{"compound": "ordered Ta₂W₀.₅Mo₂.₅", "space_group": "P4/mmm, #123", "method": "r²SCAN", "ε_1 at 633 nm": -3.3, "imaginary part of the relative permittivity at 633 nm": 18}
{"compound": "Nb₃SbV₈", "space_group": "P3m1, #156", "method": "r²SCAN", "total magnetic moment per atom [Bohr magnetons per atom]": 0.00}
{"compound": "CaNi3PtB", "space_group": "P6/mmm", "method": "r²SCAN", "energy width ΔE of the hyperbolic window [eV]": 0.00, "interband ε_2 averaged over 800–2500 nm": 39}
{"compound": "Co6SnTeSe", "space_group": "I4mm", "system": "spins ferromagnetic", "method": "GGA-PBEsol", "remark": "doubtful", "total magnetic moment per atom [Bohr magnetons per atom]": 0.41}